First-principles data

According to r2SCAN meta-GGA, ordered LaZn₂Ge₀.₅Si₁.₅ in P-4m2, tetragonal has a bulk modulus of 84 GPa.
At the DFT (PBEsol) level, Nb2WCo4Ag in Pmmm (+3% uniaxial strain along [100], other dimensions held) shows a density of states within about 0.2 eV of the Fermi level of 0.936 states/eV per atom, an energy relative to the unstrained cell of 10.77 meV/atom and a uniaxial stress, positive in tension of 8.995 GPa.
At the r2SCAN meta-GGA level, Y₅ScAl₆ intermetallic in Immm, orthorhombic shows a resistivity times mean free path along worst axis of 27.4 ×10⁻¹⁶ Ω m².
According to r²SCAN+rVV10, CeIBrF in R3m, rhombohedral has an energy above hull of 0.0 meV/atom, a cohesive energy of 4.83 eV/atom, a density of 5.35 g/cm³ and a formation energy with spin-orbit coupling of -2.775 eV/atom.
According to r2SCAN meta-GGA, ordered TlSr₀.₅Ca₀.₅F₃ in P2₁/c, monoclinic has a mean Bader basin volume (Tl) of 29.7 Å³, a mean Bader basin volume (Sr) of 16.6 Å³, a mean Bader basin volume (Ca) of 11.5 Å³ and a mean Bader basin volume (F) of 16.4 Å³.
At the r2SCAN meta-GGA level, Pr₅Co₂B₆ (praseodymium cobalt boride) in R-3m, rhombohedral shows a mean Bader basin volume (Pr) of 26.0 Å³, a mean Bader basin volume (Co) of 16.0 Å³ and a mean Bader basin volume (B) of 8.7 Å³.
According to r2SCAN meta-GGA, ScTaAl₂ intermetallic in Pmmm, orthorhombic has a colour CIELAB (L*) of 76, a colour CIELAB (a*) of 1, a colour CIELAB (b*) of 0.00 and a colour CIELAB (C*) of 1.
At the r2SCAN meta-GGA level, Ba2Pt4AgAs3 in P-4m2 shows a resistivity times mean free path along worst axis of 28.1 ×10⁻¹⁶ Ω m².